Calculated properties

Calculations on Na₃MnCl₅ (I4/mcm) with r²SCAN+rVV10 (remark: another spin order may be lower) yield a total spin moment of 5.00 μB per formula unit.

Calculations on NaV₃(SO₄)₂(OH)₆ (R3̄m) with r²SCAN+U yield a total spin moment of 6.00 μB per formula unit.

With r²SCAN+rVV10, we obtain for Te₂Cl (Cm) a total spin moment of 0.00 μB per formula unit.

Calculations on Fe₄Pt (I4/m) with r2SCAN meta-GGA yield a total spin moment of 11.9 μB per formula unit.

With r2SCAN meta-GGA, we obtain for orthorhombic GdScO₃ a total spin moment of 0.00 μB per formula unit.

With r2SCAN meta-GGA, we obtain for FeN (F4̄3m) a total spin moment of 0.00 μB per formula unit.

With DFT (PBEsol), we obtain for Fe₅MnPd₄ (Cmmm) (remark: another spin order may be lower) a total spin moment of 18.71 μB per formula unit.

With HSE06 hybrid DFT, we obtain for Tl₂Ta₄O₁₁ (R3̄c) a total spin moment of 0.00 μB per formula unit.